First-principles data

Within r2SCAN+SOC, Mg2Ir2P (P4/mbm) is found to have a cell volume V of 160.2 Å³ and a number of atoms in the cell of 10. Within r2SCAN+rVV10, TlPaCl5 (C2/c) is found to have a cell volume V of 850.4 Å³, a number of atoms in the cell of 28 and a volume per atom of 30.37 Å³. Hf2AlGe2 (C2/m) was studied in PET-OMAD-S (machine-learned potential), where its cell volume V (Z = 2) equals 174.2 Å³. Ba7GaBi2O2 (I4/mmm) was studied in PBEsol, where its cell volume V (Z = 2) equals 815.1 Å³. Ni2Pt2Al (C2/m) was studied in MACE-MPA-0 (machine-learned potential), where its cell volume V (Z = 2) equals 133.7 Å³. Within r2SCAN, Ba(PF6)Cl (R3m) is found to have a cell volume V (hexagonal axes, 27 atoms) of 486.3 Å³. Within PBEsol, SrZnO2 (Cmcm) is found to have a cell volume V of 217.1 Å³, a number of atoms in the cell of 16 and a volume per atom of 13.57 Å³. Within r2SCAN+U, Ra2BiCoO6 (C2/m) is found to have a cell volume V of 618.0 Å³ and a number of formula units Z of 4.